Calculated properties

1. Rh-Cu-Zn compound Rh₄CuZn₃ [No. 139]: r2SCAN meta-GGA states at the Fermi level per eV per atom of its element (Rh 4d) 1.43, states at the Fermi level per eV per atom of its element (Cu 3d) 0.91, states at the Fermi level per eV per atom of its element (Zn 3d) 0.032
2. Sc4Co4Ga [C2/m]: r2SCAN meta-GGA states at the Fermi level per eV per atom of its element (Sc 3d) 0.58, states at the Fermi level per eV per atom of its element (Co 3d) 0.55, states at the Fermi level per eV per atom of its element (Ga 4s) 0.025, states at the Fermi level per eV per atom of its element (Ga 4p) 0.51
3. magnesium iron arsenide (MgFeAs) [No. 129]: r2SCAN meta-GGA states at the Fermi level per eV per atom of its element (Fe 3d) 0.090, states at the Fermi level per eV per atom of its element (As 4s) 0.00, states at the Fermi level per eV per atom of its element (As 4p) 0.004
4. Ba-Sr-In compound BaSr₄In₂ [No. 166]: r2SCAN meta-GGA states at the Fermi level per eV per atom of its element (Ba 5d) 0.043, states at the Fermi level per eV per atom of its element (Sr 4d) 0.10, states at the Fermi level per eV per atom of its element (In 5s) 0.003, states at the Fermi level per eV per atom of its element (In 5p) 0.33
5. Mn-Pd-Au compound Mn₂Pd₂Au₃ [No. 12]: r2SCAN meta-GGA states at the Fermi level per eV per atom of its element (Mn 3d) 0.20, states at the Fermi level per eV per atom of its element (Pd 4d) 0.15, states at the Fermi level per eV per atom of its element (Au 5d) 0.056
6. Ti-V-Fe compound TiVFe [No. 63]: r2SCAN meta-GGA states at the Fermi level per eV per atom of its element (Ti 3d) 0.49, states at the Fermi level per eV per atom of its element (V 3d) 0.59, states at the Fermi level per eV per atom of its element (Fe 3d) 0.38
7. V3Cr3B8 [Pmm2]: r2SCAN meta-GGA states at the Fermi level per eV per atom of its element (V 3d) 0.66, states at the Fermi level per eV per atom of its element (Cr 3d) 0.90, states at the Fermi level per eV per atom of its element (B 2p) 0.061
8. strontium bismuth tin sulfide (Sr₂BiSnS₅) [No. 36]: r2SCAN+rVV10 states at the Fermi level per eV per atom of its element (Sr 4d) 0.041, states at the Fermi level per eV per atom of its element (Bi 6s) 0.002, states at the Fermi level per eV per atom of its element (Bi 6p) 0.51, states at the Fermi level per eV per atom of its element (Sn 5s) 0.17, states at the Fermi level per eV per atom of its element (Sn 5p) 0.070, states at the Fermi level per eV per atom of its element (S 3p) 0.081